Calculated properties

formula; symmetry; method; remark; result
orthorhombic ScMoN₃; Cmcm, orthorhombic; mBEEF; doubtful: it includes the strain energy of another functional's geometry; formation energy per atom -0.95 eV/atom
trigonal RbTlRhCl₆; P312, trigonal; r2SCAN+rVV10 shifted to the HSE06 gap; -; "E_onset (direct absorption, α = 10/μm) 0.92 eV; ideal solar cell efficiency for a 0.5 μm thick absorber with direct absorption only 9.6 %"
tetragonal Pd₈Sn₂Te; I4/mmm, tetragonal; r²SCAN; -; "reflectivity at 450 nm 54 %; reflectivity at 550 nm 59 %; reflectivity at 633 nm 64 %; reflectivity at 650 nm 64 %"
triclinic C₉H₈MnO₈; P1̄, triclinic; r2SCAN+rVV10; -; largest local spin moment inside an integration sphere 4.14 Bohr magnetons